Q: What does r2SCAN shifted to the HSE06 gap give for K₂SnF₆·H₂O [Fddd]?
A: The absorption threshold for vertical transitions at α = 1 μm⁻¹ is 7.33 eV, the calculated optical absorption onset relative to E_g is 0.85 eV, the absorption threshold for vertical transitions at α = 10 μm⁻¹ is 8.58 eV, the coefficient of direct absorption for 589 nm light is 0.00 per μm and the ideal PCE at 0.5 μm absorber thickness (direct transitions only) is 0.0 %.